{"compound": "AcAlF6", "space_group": "R-3m", "method": "r2SCAN+rVV10", "density [g cm⁻³]": 6.32, "E_hull (compound itself excluded from the hull) [meV atom⁻¹]": -6, "cohesive energy Ec [eV/atom]": 5.89}
{"compound": "RbYBeS3", "space_group": "Cmcm", "method": "r2SCAN+rVV10", "density [g cm⁻³]": 3.20, "E_hull (compound itself excluded from the hull) [meV atom⁻¹]": 49, "cohesive energy Ec [eV/atom]": 4.87}
{"compound": "Pd2PtTl3", "space_group": "Cmmm", "method": "r2SCAN", "density [g cm⁻³]": 13.03, "E_hull (compound itself excluded from the hull) [meV atom⁻¹]": 0, "cohesive energy Ec [eV/atom]": 3.58, "electronic DOS g(EF) [per eV per atom]": 0.42}
{"compound": "LiIrCdH6", "space_group": "F-43m", "method": "r2SCAN", "density [g cm⁻³]": 6.75, "cohesive energy Ec [eV/atom]": 2.92}
{"compound": "Na5Mn6Pd12O36", "space_group": "P2/m", "method": "r2SCAN+U", "density [g cm⁻³]": 4.79}
{"compound": "double perovskite Ba2NiWO6", "method": "r2SCAN+rVV10", "density [g cm⁻³]": 7.84, "E_hull (compound itself excluded from the hull) [meV atom⁻¹]": -40, "cohesive energy Ec [eV/atom]": 6.18}
{"compound": "Ra2BaCl6", "space_group": "P-62m", "method": "r2SCAN+rVV10", "density [g cm⁻³]": 4.91, "E_hull (compound itself excluded from the hull) [meV atom⁻¹]": -3, "cohesive energy Ec [eV/atom]": 4.49}
{"compound": "Na5Hf2F13", "space_group": "C2/m", "method": "r2SCAN", "density [g cm⁻³]": 4.55, "E_hull (compound itself excluded from the hull) [meV atom⁻¹]": -20, "cohesive energy Ec [eV/atom]": 5.08}
{"compound": "Ba3Ir4Si4", "space_group": "I-43m", "method": "PBEsol", "density [g cm⁻³]": 9.55, "electronic DOS g(EF) [per eV per atom]": 0.62}
{"compound": "La5C2Te4", "space_group": "I4/m", "method": "PBEsol", "density [g cm⁻³]": 6.60, "electronic DOS g(EF) [per eV per atom]": 0.35}
{"compound": "HfMoI7", "space_group": "C2/m", "method": "r2SCAN+rVV10", "density [g cm⁻³]": 5.61, "E_hull (compound itself excluded from the hull) [meV atom⁻¹]": 6, "cohesive energy Ec [eV/atom]": 3.27}
{"compound": "LiFe2F6", "space_group": "C2", "method": "r2SCAN+U", "density [g cm⁻³]": 3.78, "E_hull (compound itself excluded from the hull) [meV atom⁻¹]": 37}
{"compound": "Na2TmHg2Tl3", "space_group": "Cmcm", "method": "r2SCAN", "density [g cm⁻³]": 10.00, "electronic DOS g(EF) [per eV per atom]": 0.419}
{"compound": "nitratine (NaNO3)", "lab value": "density 2.27 g/cm³ (293 K), cohesive energy 1795.4 kJ/mol (enthalpy of atomisation at 298.15 K)", "method": "r2SCAN", "density [g cm⁻³]": 2.32, "E_hull (compound itself excluded from the hull) [meV atom⁻¹]": -249, "cohesive energy Ec [eV/atom]": 3.88}
{"compound": "CsRhPd2Sb2", "space_group": "P-3m1", "method": "PBEsol", "density [g cm⁻³]": 7.75, "electronic DOS g(EF) [per eV per atom]": 0.35}
{"compound": "CsAs3O6", "space_group": "P-3m1", "method": "r2SCAN+rVV10", "density [g cm⁻³]": 4.11, "cohesive energy Ec [eV/atom]": 4.11}
{"compound": "La2ScRh3", "space_group": "R-3m", "method": "PBE", "density [g cm⁻³]": 8.41, "E_hull (compound itself excluded from the hull) [meV atom⁻¹]": 86, "cohesive energy Ec [eV/atom]": 5.69, "electronic DOS g(EF) [per eV per atom]": 0.50}
{"compound": "Tm2Te3", "space_group": "R-3m", "system": "no spin", "method": "r2SCAN+rVV10", "density [g cm⁻³]": 7.22}
{"compound": "ZrTaC2", "space_group": "R-3m", "method": "r2SCAN", "density [g cm⁻³]": 10.26, "E_hull (compound itself excluded from the hull) [meV atom⁻¹]": -18, "cohesive energy Ec [eV/atom]": 8.09, "electronic DOS g(EF) [per eV per atom]": 0.27}
{"compound": "Sr3CoO5", "space_group": "P63", "method": "r2SCAN", "density [g cm⁻³]": 4.77, "E_hull (compound itself excluded from the hull) [meV atom⁻¹]": 30, "cohesive energy Ec [eV/atom]": 5.13}
{"compound": "ScAlB", "space_group": "P-3m1", "method": "r2SCAN", "density [g cm⁻³]": 3.08, "E_hull (compound itself excluded from the hull) [meV atom⁻¹]": 230, "cohesive energy Ec [eV/atom]": 5.09, "electronic DOS g(EF) [per eV per atom]": 0.64}
{"compound": "CsO2", "space_group": "Fmmm", "lab value": "CsO2 (I4/mmm): density 3.77 g/cm³ (292 K, pycnometry in toluene)", "method": "r2SCAN+U", "density [g cm⁻³]": 3.80}
{"compound": "Ga2SiBr6", "space_group": "P-1", "method": "r2SCAN+D4", "density [g cm⁻³]": 3.46}
{"compound": "NaAsS2", "space_group": "C2/c", "lab value": "NaAsS2 (monoclinic, P21/c): density 2.86 g/cm³ (directly measured density)", "method": "r2SCAN+rVV10", "density [g cm⁻³]": 3.07, "E_hull (compound itself excluded from the hull) [meV atom⁻¹]": 14, "cohesive energy Ec [eV/atom]": 3.29}
{"compound": "EuAu2In", "space_group": "Cmcm", "method": "PBE", "density [g cm⁻³]": 11.38, "E_hull (compound itself excluded from the hull) [meV atom⁻¹]": 18, "cohesive energy Ec [eV/atom]": 3.20, "electronic DOS g(EF) [per eV per atom]": 0.73}
{"compound": "Co2AlSi2", "space_group": "P-3m1", "system": "NM calculation", "method": "r2SCAN", "density [g cm⁻³]": 5.53, "cohesive energy Ec [eV/atom]": 4.94, "electronic DOS g(EF) [per eV per atom]": 0.258}
{"compound": "Lu2GeO5", "space_group": "C2/c", "method": "r2SCAN", "density [g cm⁻³]": 7.73, "E_hull (compound itself excluded from the hull) [meV atom⁻¹]": 19, "cohesive energy Ec [eV/atom]": 6.48}
{"compound": "K2COS2·2H2O", "space_group": "P1", "method": "r2SCAN", "density [g cm⁻³]": 1.79, "E_hull (compound itself excluded from the hull) [meV atom⁻¹]": 56, "cohesive energy Ec [eV/atom]": 3.82}
{"compound": "LiGaGe", "space_group": "P63mc", "lab value": "density 4.84 g/cm³ (hexagonal, from lattice constants)", "method": "PBE", "density [g cm⁻³]": 4.67, "E_hull (compound itself excluded from the hull) [meV atom⁻¹]": 9, "cohesive energy Ec [eV/atom]": 2.93, "electronic DOS g(EF) [per eV per atom]": 0.08}
{"compound": "Pb2TiTcO6", "space_group": "Pm", "method": "r2SCAN", "density [g cm⁻³]": 8.65, "cohesive energy Ec [eV/atom]": 5.38}
{"compound": "CsNiO2", "space_group": "Cmce", "method": "r2SCAN", "density [g cm⁻³]": 4.94, "cohesive energy Ec [eV/atom]": 4.01}
{"compound": "Bi2MgTeO6", "space_group": "R-3", "method": "r2SCAN", "density [g cm⁻³]": 7.59, "E_hull (compound itself excluded from the hull) [meV atom⁻¹]": 223, "cohesive energy Ec [eV/atom]": 3.95}